DFT results

Q: What does r2SCAN+U give for ZnFeCrO4 (space group No. 74)?
A: The K_0 is 191 GPa.

Task: estimate the DFT-PBEsol result for Hf3V3BeGe2 (space group No. 189).
Answer: K_0 158 GPa

Task: estimate the r2SCAN+U result for Bi7Ni3GaSiO24 (space group No. 13).
Answer: K_0 162 GPa

Q: What does DFT (r2SCAN) give for ZnAl2SnN4 (space group Pc)?
A: The K_0 is 181 GPa.

Task: estimate the DFT (r2SCAN) result for Zn4SeS3 (space group No. 160).
Answer: K_0 75 GPa

Q: What does DFT (r2SCAN) give for NaSi2N3 (space group No. 144)?
A: The K_0 is 198 GPa.

Task: estimate the r2SCAN+rVV10 result for YAgSb (space group No. 216).
Answer: K_0 75 GPa

Q: What does PET-OMat-S (machine-learned potential) give for HfMnAu6 (space group C2/m)?
A: The K_0 is 136 GPa.

Q: What does MACE-MPA-0 (machine-learned potential) give for Li7Ag2 (space group No. 162)?
A: The K_0 is 26 GPa.

Task: estimate the DFT (r2SCAN) result for Y5Sb3 (space group P63/mcm).
Answer: K_0 70 GPa

Task: estimate the r2SCAN+U result for Ca2InMoO6 (space group No. 14).
Answer: K_0 160 GPa

Q: What does r2SCAN+rVV10 give for La6P5 (space group No. 12)?
A: The K_0 is 62 GPa.

Task: estimate the DFT (r2SCAN) result for MgGeP (space group R-3m).
Answer: K_0 60 GPa

Task: estimate the r2SCAN+rVV10 result for ZnIn2TeSe3 (space group No. 1).
Answer: K_0 36 GPa

Task: estimate the DFT (r2SCAN) result for ScTiFe3Si (space group No. 186).
Answer: K_0 136 GPa

Task: estimate the r2SCAN+rVV10 result for LaMgSb2 (space group No. 129).
Answer: K_0 55 GPa

Task: estimate the SevenNet-0 (machine-learned potential) result for L12 Ni3Pd (space group Pm-3m).
Answer: K_0 181 GPa

Q: What does DFT-PBEsol give for Ba4SbTe2Cl (space group No. 139)?
A: The K_0 is 29 GPa.

Task: estimate the DFT (r2SCAN) result for Cu3SiS4 (space group I-42m).
Answer: K_0 90 GPa

Task: estimate the r2SCAN+rVV10 result for NaCuAl2Te4 (space group No. 12).
Answer: K_0 26 GPa

Task: estimate the DFT (r2SCAN) result for VPd6Ag (space group No. 123).
Answer: K_0 171 GPa

Task: estimate the DFT-PBEsol result for GdSnC (space group No. 129).
Answer: K_0 49 GPa

Q: What does r2SCAN+rVV10 give for CsK2P (space group No. 186)?
A: The K_0 is 15 GPa.

Task: estimate the DFT (r2SCAN) result for CaYRhPt (space group No. 99).
Answer: K_0 88 GPa